With r²SCAN, we obtain for ordered inverse spinel magnesium orthotitanate (Mg2TiO4) a constant-volume heat capacity at 50 K of 7.0 J/(mol K), a constant-volume heat capacity at 100 K of 35.0 J/(mol K), a constant-volume heat capacity at 200 K of 93.8 J/(mol K), a constant-volume heat capacity at 298 K of 126.7 J/(mol K), a constant-volume heat capacity at 600 K of 160.3 J/(mol K) and a constant-volume heat capacity at 1000 K of 169.4 J/(mol K). In experiments on Mg2TiO4 (Fd-3m), the heat capacity is 30.75 cal/(mol K) (298 K).